When CeFe₂B₆ (space group Immm) is calculated with r2SCAN, the magnetic moment per formula unit is 3.29 μB.
When AlFeO3 (space group R-3c) is calculated with HSE06 (remark: another spin order may be lower), the magnetic moment per formula unit is 5.00 μB.
When Sr₂As₂O₃Se₂ (space group C2) is calculated with r2SCAN, the magnetic moment per formula unit is 0.00 μB.
We ran r2SCAN on Rb2HgO2 (space group R-3m) and found that its magnetic moment per formula unit is 0.00 μB.
When RhGa₃ (space group P4₂/mnm) is calculated with r2SCAN, the magnetic moment per formula unit is 0.00 μB.
When LaPt2B (space group P6222) is calculated with r²SCAN+rVV10, the magnetic moment per formula unit is 0.00 μB.
We ran rev-vdW-DF2 on VPt₂SSe₅ (space group Cm) (remark: another spin order may be lower) and found that its magnetic moment per formula unit is 1.04 μB.
We ran r2SCAN on Nb₄CuSn₂Si (space group I4/mcm) and found that its magnetic moment per formula unit is 0.00 μB.
When Tl2AgSbSe4 (space group R3m) is calculated with r2SCAN, the magnetic moment per formula unit is 0.00 μB.
When RbMgUCl₆ (space group P-31c) is calculated with r²SCAN+U, the magnetic moment per formula unit is 3.00 μB.
We ran r2SCAN on Mn2Cu3ZnAl2 (space group P-4m2) and found that its magnetic moment per formula unit is 7.72 μB.
We ran LDA on BaVZnF₆ (space group P312) (remark: another spin order may be lower) and found that its magnetic moment per formula unit is 3.00 μB.
When Li₂MnMo₃O₈ (space group P6₃mc) is calculated with PBEsol (remark: another spin order may be lower), the magnetic moment per formula unit is 5.00 μB.
When ZnO (space group F-43m) is calculated with r2SCAN, the magnetic moment per formula unit is 0.00 μB.
When Rh11Pt7B2 (space group Pm) is calculated with r2SCAN, the magnetic moment per formula unit is 0.01 μB.
When BaAg₂Mn(AsO₄)₂ (space group P-3) is calculated with r²SCAN+rVV10, the magnetic moment per formula unit is 0.00 μB.
When PbPaVO₅ (space group C2/c) is calculated with r2SCAN, the magnetic moment per formula unit is 2.0 μB.
When BeGeSb₂ (space group I-42d) is calculated with r²SCAN+rVV10, the magnetic moment per formula unit is 0.00 μB.
We ran r2SCAN on tristrontium tungstate (space group R-3) and found that its magnetic moment per formula unit is 0.00 μB.
When Ti₃Pd₄Zn₄ (space group Immm) is calculated with r2SCAN, the magnetic moment per formula unit is 0.00 μB.
When Bi4MgTe7 (space group P-3m1) is calculated with r²SCAN+rVV10, the magnetic moment per formula unit is 0.00 μB.
We ran r²SCAN+SOC on NpRh2Ge2 (space group I4/mmm) and found that its magnetic moment per formula unit is 4.13 μB.
We ran r2SCAN on Ti₂FeCu₉ (space group P4/mmm) (remark: doubtful; another spin order may be lower) and found that its magnetic moment per formula unit is 5.96 μB.
We ran r²SCAN+rVV10 on TlMnSbI6 (space group P312) (remark: other calculations of this phase find no net moment) and found that its magnetic moment per formula unit is 5.00 μB.